Computed values

r2SCAN run on SrPbGa4O8 in Imm2 finished: hole effective mass along [010] = 2.0 m0, hole effective mass along [100] = 7.3 m0, hole eff. mass (c direction) = 13 m0
GLLB-SC run on Ga2TeSe4 in I4/m, uniaxial [001] strain of +2% finished: effective mass of electrons = 0.26 m0
HSE06 run on Sr2PtScO6 in Fm-3m finished: calculated band gap in one spin channel = 4.10 eV
HSE06 run on CaMg2As2 in P-3m1, vacant arsenic site (VAs) (remark: further charges may be stable) finished: (+/2+) CTL above the VBM = 0.10 eV, (+/2+) CTL below the CBM = 1.81 eV, (0/+) CTL above the VBM = 1.88 eV, (0/+) CTL below the CBM = 0.03 eV
r2SCAN run on SrPd2P2 in I4/mmm finished: compression modulus = 112 GPa
r2SCAN run on Ti2Ni2GeSb in I-42d finished: maximum phonon frequency = 294 cm⁻¹, DOS-weighted average phonon frequency ωav = 195 cm⁻¹, Debye temperature ΘD based on the mean phonon frequency ⟨ω⟩ = 374 K, largest phonon band gap = 0 cm⁻¹, zero-point energy = 36.3 meV atom⁻¹, isochoric specific heat capacity (298 K) = 0.339 J/(g K)
r²SCAN with HSE06 band edges run on chalcopyrite BeSiAs2 in I-42d, interstitial Si finished: N_unpaired (q = +2) = 0.00, N_unpaired (q = 0) = 0.00, N_unpaired (q = -1) = 1
r2SCAN run on V4WFe in P4/mmm finished: plasma frequency = 4.63 eV, root-mean-square Fermi velocity = 3.97 ×10⁵ m/s, ρλ = 10.1 ×10⁻¹⁶ Ω m², plasma frequency along the direction where it is lowest = 2.98 eV, maximum plasma energy ħω_p = 5.27 eV, product of resistivity and electron mean free path along the most favourable axis = 7.76 ×10⁻¹⁶ Ω m²
HSE06 run on CuSbS in Pnma finished: calculated lowest direct bandgap = 0.794 eV, harmonic mean of the directional hole effective masses = 0.314 m0
r2SCAN run on barium orthotellurate in Cc finished: heat of formation = -2.50 eV/atom
r2SCAN run on diindium trisulfide in I41/amd, temperature: 300 K finished: cubic-to-harmonic force ratio in percent at classical thermal displacements = 19, percentage share of four-phonon interactions in the scattering of heat-conducting phonons = 8, 100 × κC/(κP + κC) = 12
PBEsol run on ordered Sn0.5Ge0.5In2Se4 in R3m finished: density of states N(E) averaged over approximately EF ± 0.4 eV = 0.270 states/eV per atom
r2SCAN run on Sn5Ge2Si3 in Imm2 finished: density of states N(E) averaged over approximately EF ± 0.2 eV = 0.076 states/eV per atom
r²SCAN+rVV10 run on film of C15 HfMo2(100) on orthorhombic Y3TaO7(010) finished: shortest nearest-neighbour distance across the interface = 2.02 Å, interfacial dipole shift = 1.27 eV
rVV10 run on Ca4BiS2Br in I4/mmm finished: heat of formation = -1.78 eV/atom
r²SCAN+U run on Ba2La2NiTe2O12 in R-3, (10-17) surface, ending in half a plane of O over O, from the bulk band edges finished: surface electron affinity (EA) = 3.15 eV